Computed values

Crystal  Symmetry  Functional  Result  experiment
Cr<sub>2</sub>TeO<sub>6</sub>  P4<sub>2</sub>/mnm  r2SCAN+U and HSE06  electronic part of the relative permittivity (ε<sub>el</sub>) 4.58; ionic dielectric constant ε<sub>ion</sub> 5.46; n 2.14; optical anisotropy Δn 0.162; reflectance in the transparent region below the gap 0.132; electronic dipole polarizability 12.2 Å³ per formula unit  -
Co(VO)2(PO4)2  P21/c  r2SCAN+U and HSE06  electronic part of the relative permittivity (ε<sub>el</sub>) 3.68; ionic dielectric constant ε<sub>ion</sub> 5.39; n 1.92; optical anisotropy Δn 0.162; reflectance in the transparent region below the gap 0.099; electronic dipole polarizability 19.1 Å³ per formula unit  -
ScVO<sub>4</sub>  Cmcm  r2SCAN  electronic part of the relative permittivity (ε<sub>el</sub>) 4.12; ionic dielectric constant ε<sub>ion</sub> 9.26; n 2.03; optical anisotropy Δn 0.073; reflectance in the transparent region below the gap 0.116; electronic dipole polarizability 9.51 Å³ per formula unit  -
BaS<sub>3</sub>O<sub>9</sub>  P2<sub>1</sub>  HSE06  electronic part of the relative permittivity (ε<sub>el</sub>) 2.37; n 1.54; optical anisotropy Δn 0.047; reflectance in the transparent region below the gap 0.045; electronic dipole polarizability 15.3 Å³ per formula unit  -
SrCuTeF  P4/nmm  HSE06  electronic part of the relative permittivity (ε<sub>el</sub>) 5.63; n 2.37; optical anisotropy Δn 0.387; reflectance in the transparent region below the gap 0.166; electronic dipole polarizability 12.0 Å³ per formula unit  -
TeF<sub>4</sub>  P2<sub>1</sub>2<sub>1</sub>2<sub>1</sub>  r2SCAN and r2SCAN+rVV10  electronic part of the relative permittivity (ε<sub>el</sub>) 2.70; ionic dielectric constant ε<sub>ion</sub> 8.09; n 1.64; optical anisotropy Δn 0.126; reflectance in the transparent region below the gap 0.059; electronic dipole polarizability 6.11 Å³ per formula unit  -
MgGaAlS<sub>4</sub>  I-4  HSE06  electronic part of the relative permittivity (ε<sub>el</sub>) 4.42; n 2.10; optical anisotropy Δn 0.031; reflectance in the transparent region below the gap 0.126; electronic dipole polarizability 19.7 Å³ per formula unit  -
Ag<sub>2</sub>ScInO<sub>4</sub>  P-3m1  r2SCAN  electronic part of the relative permittivity (ε<sub>el</sub>) 5.23; ionic dielectric constant ε<sub>ion</sub> 5.27; n 2.29; optical anisotropy Δn 0.081; reflectance in the transparent region below the gap 0.153; electronic dipole polarizability 15.9 Å³ per formula unit  -
ZrNbO<sub>3</sub>N  P2<sub>1</sub>/c  HSE06  electronic part of the relative permittivity (ε<sub>el</sub>) 6.26; minimum optical phonon frequency at q = 0 106 cm⁻¹; highest optical phonon frequency for q → 0 including the nonanalytic term 827 cm⁻¹  -
NaBS2  R-3c  HSE06  electronic part of the relative permittivity (ε<sub>el</sub>) 3.76; n 1.94; optical anisotropy Δn 0.342; reflectance in the transparent region below the gap 0.102; electronic dipole polarizability 9.37 Å³ per formula unit  -
Sn<sub>3</sub>(BF<sub>4</sub>)F<sub>5</sub>  P2<sub>1</sub>/c  r2SCAN and r2SCAN+rVV10  electronic part of the relative permittivity (ε<sub>el</sub>) 2.88; n 1.70; optical anisotropy Δn 0.022; reflectance in the transparent region below the gap 0.067; electronic dipole polarizability 18.0 Å³ per formula unit; frequency of the highest polar LO mode 1173 cm⁻¹  -
rhombohedral perovskite KNbO<sub>3</sub>  -  r2SCAN  electronic part of the relative permittivity (ε<sub>el</sub>) 4.87; ionic dielectric constant ε<sub>ion</sub> 28.8; n 2.21; optical anisotropy Δn 0.098; reflectance in the transparent region below the gap 0.142; electronic dipole polarizability 8.75 Å³ per formula unit  KNbO3 (Amm2): electronic permittivity 4.69, refractive index 2.33 (at 633 nm); KNbO3 (orthorhombic, Amm2): size of the birefringence 0.1789 (single crystal, at 532 nm)